[r2SCAN + spin-orbit coupling] Cu2ZnSnTeSe3 (Cm), mobile holes (h⁺) (remark: The undoped crystal's own electrons and holes change the coefficient by 10 μV/K or more up to 10¹⁹ per cm³ at 300 K, up to 10²⁰ at 600 K and up to 10²⁰ at 900 K, and the second set's often at heavier doping and lower temperature too. Those values, of which some even have their sign reversed, hang on the overlap, and on giving electrons and holes the same relaxation time. r2SCAN can close a real gap. HSE06 gives these bands a gap of 0.48 eV): highest power factor normalised by the relaxation time at room temperature with a Seebeck coefficient of magnitude no less than 100 microvolts per K = 5.3 ×10¹⁰ W/(m K² s)
[r2SCAN + spin-orbit coupling] YCu3S3 (P-31m), mobile holes (h⁺): largest ratio of power factor to scattering time at room temperature = 13 ×10¹⁰ W/(m K² s), largest ratio of power factor to scattering time at 600 K = 34 ×10¹⁰ W/(m K² s), largest ratio of power factor to scattering time at 900 K = 49 ×10¹⁰ W/(m K² s)
[r2SCAN + spin-orbit coupling] ZnInAlTeSe3 (P1), holes: highest power factor normalised by the relaxation time at room temperature with a Seebeck coefficient of magnitude no less than 100 microvolts per K = 7.8 ×10¹⁰ W/(m K² s)
[HSE06 + spin-orbit coupling] CsH5P2O6 (C2/c), conduction electrons: largest ratio of power factor to scattering time at room temperature = 9.3 ×10¹⁰ W/(m K² s), largest ratio of power factor to scattering time at 600 K = 21 ×10¹⁰ W/(m K² s), largest ratio of power factor to scattering time at 900 K = 26 ×10¹⁰ W/(m K² s)
[r2SCAN + spin-orbit coupling] Ag2HgSI2 (Cmc2_1), conduction electrons: largest ratio of power factor to scattering time at room temperature = 2.1 ×10¹⁰ W/(m K² s), largest ratio of power factor to scattering time at 600 K = 5.7 ×10¹⁰ W/(m K² s), largest ratio of power factor to scattering time at 900 K = 9.9 ×10¹⁰ W/(m K² s)
[r2SCAN + spin-orbit coupling] AgInZrS4 (Imma), mobile holes (h⁺) (remark: The undoped crystal's own electrons and holes change the coefficient by 10 μV/K or more up to 10¹⁸ per cm³ at 900 K, and the second set's often at heavier doping and lower temperature too. Those values hang on the gap, and on giving electrons and holes the same relaxation time. r2SCAN usually makes a gap too narrow. HSE06 gives these bands a gap of 1.45 eV): largest ratio of power factor to scattering time at room temperature = 25 ×10¹⁰ W/(m K² s), largest ratio of power factor to scattering time at 600 K = 46 ×10¹⁰ W/(m K² s), largest ratio of power factor to scattering time at 900 K = 58 ×10¹⁰ W/(m K² s)
[HSE06 + spin-orbit coupling] open-framework Si (Si24), mobile holes (h⁺): largest ratio of power factor to scattering time at room temperature = 4.5 ×10¹⁰ W/(m K² s), largest ratio of power factor to scattering time at 600 K = 12 ×10¹⁰ W/(m K² s), largest ratio of power factor to scattering time at 900 K = 20 ×10¹⁰ W/(m K² s)
[r2SCAN + spin-orbit coupling] Sb2Te5 (C2/m), mobile holes (h⁺) (remark: The undoped crystal's own electrons and holes change the coefficient by 10 μV/K or more up to 10¹⁹ per cm³ at 600 K and up to 10¹⁹ at 900 K, and the second set's often at heavier doping and lower temperature too. Those values, of which some even have their sign reversed, hang on the gap, and on giving electrons and holes the same relaxation time. r2SCAN usually makes a gap too narrow. HSE06 gives these bands a gap of 0.49 eV): largest ratio of power factor to scattering time at room temperature = 5.6 ×10¹⁰ W/(m K² s), largest ratio of power factor to scattering time at 600 K = 14 ×10¹⁰ W/(m K² s), largest ratio of power factor to scattering time at 900 K = 22 ×10¹⁰ W/(m K² s)
[r2SCAN + spin-orbit coupling] Rb2KInF6 (Fm-3m), mobile holes (h⁺): largest ratio of power factor to scattering time at room temperature = 35 ×10¹⁰ W/(m K² s), largest ratio of power factor to scattering time at 600 K = 37 ×10¹⁰ W/(m K² s), largest ratio of power factor to scattering time at 900 K = 32 ×10¹⁰ W/(m K² s)
[r2SCAN + spin-orbit coupling] BaAsF (Cmcm), electrons (remark: The undoped crystal's own electrons and holes change the coefficient by 10 μV/K or more up to 10²¹ per cm³ at 300 K, up to 10²¹ at 600 K and up to 10²¹ at 900 K, and the second set's often at heavier doping and lower temperature too. Those values, of which some even have their sign reversed, hang on the overlap, and on giving electrons and holes the same relaxation time. r2SCAN can close a real gap. HSE06 gives these bands no gap): largest ratio of power factor to scattering time at room temperature = 0.92 ×10¹⁰ W/(m K² s)
[r2SCAN + spin-orbit coupling] Sc2S3 (Fddd), conduction electrons: largest ratio of power factor to scattering time at room temperature = 12 ×10¹⁰ W/(m K² s), largest ratio of power factor to scattering time at 600 K = 30 ×10¹⁰ W/(m K² s), largest ratio of power factor to scattering time at 900 K = 47 ×10¹⁰ W/(m K² s)
[HSE06 + spin-orbit coupling] SnGeO3 (P2_1/c), conduction electrons: largest ratio of power factor to scattering time at room temperature = 3.3 ×10¹⁰ W/(m K² s), largest ratio of power factor to scattering time at 600 K = 9.3 ×10¹⁰ W/(m K² s), largest ratio of power factor to scattering time at 900 K = 17 ×10¹⁰ W/(m K² s)
[HSE06 + spin-orbit coupling] Sr3BN3 (P4/mmm), holes: largest ratio of power factor to scattering time at room temperature = 10 ×10¹⁰ W/(m K² s), largest ratio of power factor to scattering time at 600 K = 24 ×10¹⁰ W/(m K² s), largest ratio of power factor to scattering time at 900 K = 35 ×10¹⁰ W/(m K² s)
[r2SCAN + spin-orbit coupling] Cu4HfS4 (I-42m), electrons: largest ratio of power factor to scattering time at room temperature = 8.4 ×10¹⁰ W/(m K² s), largest ratio of power factor to scattering time at 600 K = 21 ×10¹⁰ W/(m K² s), largest ratio of power factor to scattering time at 900 K = 38 ×10¹⁰ W/(m K² s)
[HSE06 + spin-orbit coupling] Sr3W2O9 (C2/c), conduction electrons: largest ratio of power factor to scattering time at room temperature = 4.1 ×10¹⁰ W/(m K² s), largest ratio of power factor to scattering time at 600 K = 12 ×10¹⁰ W/(m K² s), largest ratio of power factor to scattering time at 900 K = 22 ×10¹⁰ W/(m K² s)
[r2SCAN + spin-orbit coupling] MgHfF6 (Fm-3m), conduction electrons (remark: The electrons are so heavy that they may hop rather than move in bands, which the calculation assumes): largest ratio of power factor to scattering time at room temperature = 12 ×10¹⁰ W/(m K² s), largest ratio of power factor to scattering time at 600 K = 12 ×10¹⁰ W/(m K² s), largest ratio of power factor to scattering time at 900 K = 11 ×10¹⁰ W/(m K² s)
[HSE06 + spin-orbit coupling] AgSbTeO6 (P-31c), electrons: largest ratio of power factor to scattering time at room temperature = 2.5 ×10¹⁰ W/(m K² s), largest ratio of power factor to scattering time at 600 K = 7.0 ×10¹⁰ W/(m K² s), largest ratio of power factor to scattering time at 900 K = 13 ×10¹⁰ W/(m K² s)
[r2SCAN + spin-orbit coupling] LiSrAl3N4 (P-1), conduction electrons: largest ratio of power factor to scattering time at room temperature = 11 ×10¹⁰ W/(m K² s), largest ratio of power factor to scattering time at 600 K = 31 ×10¹⁰ W/(m K² s), largest ratio of power factor to scattering time at 900 K = 45 ×10¹⁰ W/(m K² s)
[HSE06 + spin-orbit coupling] BeGeAsP (Cc), mobile holes (h⁺): largest ratio of power factor to scattering time at room temperature = 9.1 ×10¹⁰ W/(m K² s), largest ratio of power factor to scattering time at 600 K = 32 ×10¹⁰ W/(m K² s), largest ratio of power factor to scattering time at 900 K = 62 ×10¹⁰ W/(m K² s)
[r2SCAN + spin-orbit coupling] ScSnSe3 (Cmc21), holes (remark: The undoped crystal's own electrons and holes change the coefficient by 10 μV/K or more up to 10²¹ per cm³ at 300 K, up to 10²¹ at 600 K and up to 10²¹ at 900 K, and the second set's often at heavier doping and lower temperature too. Those values, of which some even have their sign reversed, hang on the overlap, and on giving electrons and holes the same relaxation time. r2SCAN can close a real gap. HSE06 gives these bands no gap): largest ratio of power factor to scattering time at room temperature = 0.030 ×10¹⁰ W/(m K² s), largest ratio of power factor to scattering time at 600 K = 0.037 ×10¹⁰ W/(m K² s), largest ratio of power factor to scattering time at 900 K = 0.014 ×10¹⁰ W/(m K² s)
[r2SCAN + spin-orbit coupling] ordered In2.5Ga0.5F4 (I-4), conduction electrons: largest ratio of power factor to scattering time at room temperature = 11 ×10¹⁰ W/(m K² s), largest ratio of power factor to scattering time at 600 K = 24 ×10¹⁰ W/(m K² s), largest ratio of power factor to scattering time at 900 K = 28 ×10¹⁰ W/(m K² s)
[r2SCAN + spin-orbit coupling] ordered InAs0.5P0.5 (I-42d), conduction electrons (remark: The undoped crystal's own electrons and holes change the coefficient by 10 μV/K or more up to 10¹⁸ per cm³ at 900 K, and the second set's often at heavier doping and lower temperature too. Those values hang on the gap, and on giving electrons and holes the same relaxation time. r2SCAN usually makes a gap too narrow. HSE06 gives these bands a gap of 0.88 eV): largest ratio of power factor to scattering time at room temperature = 0.79 ×10¹⁰ W/(m K² s), largest ratio of power factor to scattering time at 600 K = 2.2 ×10¹⁰ W/(m K² s), largest ratio of power factor to scattering time at 900 K = 4.5 ×10¹⁰ W/(m K² s)
[HSE06 + spin-orbit coupling] Rb2PtF6 (P-3m1), electrons (remark: The electrons are so heavy that they may hop rather than move in bands, which the calculation assumes): largest ratio of power factor to scattering time at room temperature = 19 ×10¹⁰ W/(m K² s), largest ratio of power factor to scattering time at 600 K = 17 ×10¹⁰ W/(m K² s), largest ratio of power factor to scattering time at 900 K = 15 ×10¹⁰ W/(m K² s)
[r2SCAN + spin-orbit coupling] CaGaTaO5 (C2/c), electrons: highest power factor normalised by the relaxation time at room temperature with a Seebeck coefficient of magnitude no less than 100 microvolts per K = 4.4 ×10¹⁰ W/(m K² s)